Calculated properties

Cu$_{2}$GaInSe$_{2}$Te$_{2}$ [C2] was studied in HSE, where its calculated E$_{g}$ (direct) equals 0.98 eV.
Within HSE, F$_{6}$NaRb$_{2}$Ru [Fm$\bar{3}$m] is found to have a calculated E$_{g}$ (direct) of 2.70 eV.
Within HSE, trisilver phosphate [Pmn2$_{1}$] is found to have a calculated E$_{g}$ (direct) of 1.88 eV and a calculated band gap including spin-orbit coupling of 1.85 eV.
CoO$_{6}$PSb [P2$_{1}$/c] was studied in r2SCAN+U+rVV10, where its calculated E$_{g}$ (direct) equals 2.24 eV.
Within r²SCAN, MgP [P4$_{2}$/mnm] is found to have a calculated E$_{g}$ (direct) of 1.65 eV.
C$_{8}$H$_{5}$BrCl$_{3}$N$_{3}$ [P2$_{1}$/m] was studied in HSE, where its calculated E$_{g}$ (direct) equals 3.25 eV and its calculated band gap including spin-orbit coupling equals 3.18 eV.
Cr$_{2}$K$_{2}$NiSe$_{6}$ [C2/m] was studied in HSE, where its calculated E$_{g}$ (direct) equals 0.95 eV.
MnSe$_{6}$Tl$_{2}$U$_{2}$ [C2/m] was studied in HSE, where its calculated E$_{g}$ (direct) equals 1.85 eV.
Ba$_{2}$Cu$_{2}$La$_{2}$O$_{11}$Ti$_{2}$ [P4/mmm] was studied in HSE, where its calculated E$_{g}$ (direct) equals 3.28 eV.
Bi$_{2}$MgO$_{6}$Sn [R3] was studied in HSE, where its calculated E$_{g}$ (direct) equals 4.48 eV, its calculated band gap including spin-orbit coupling equals 3.80 eV and its calculated direct gap E$_{g}$,dir with spin-orbit coupling included equals 4.02 eV.
Rb3KTl2H6 [P-3m1, #164] was studied in r²SCAN, where its calculated E$_{g}$ (direct) equals 2.65 eV and its calculated band gap including spin-orbit coupling equals 2.09 eV.
Within GW (G₀W₀@r2SCAN), AsBa$_{4}$OSb [I4mm] is found to have a calculated E$_{g}$ (direct) of 1.54 eV, a Z factor at the valence band edge of 0.76, a quasiparticle renormalization factor Z at the CBM of 0.78, a calculated band gap including spin-orbit coupling of 1.41 eV and a calculated direct gap E$_{g}$,dir with spin-orbit coupling included of 1.41 eV.
Within r2SCAN+rVV10, Cl$_{6}$HgOs [C2/c] is found to have a calculated E$_{g}$ (direct) of 0.82 eV and a calculated band gap including spin-orbit coupling of 0.66 eV.
Within HSE, C$_{11}$H$_{6}$Li$_{2}$N$_{6}$O [Ima2] is found to have a calculated E$_{g}$ (direct) of 4.08 eV and a calculated band gap including spin-orbit coupling of 4.06 eV.
Within HSE, AuBaFS [Cmme] is found to have a calculated E$_{g}$ (direct) of 2.37 eV, a calculated band gap including spin-orbit coupling of 2.17 eV and a calculated direct gap E$_{g}$,dir with spin-orbit coupling included of 2.19 eV.
Within r²SCAN, dibarium pyrophosphate [P1] is found to have a calculated E$_{g}$ (direct) of 6.23 eV.